HSE06 fit to orders, Monte Carlo run on CuFe2O2F4 in P42/mnm, no. 136, couplings: orders-hse06, transition: Néel, kelvin: 300 (remark: classical, and 374 K with the quantum factor) finished: Néel temperature by the fit to orders in HSE06 = 203 K
HSE06 fit to orders, Monte Carlo run on FeOsO4 in P-421m, no. 113 (remark: classical, and 879 K with the quantum factor) finished: Néel temperature by the fit to orders in HSE06 = 563 K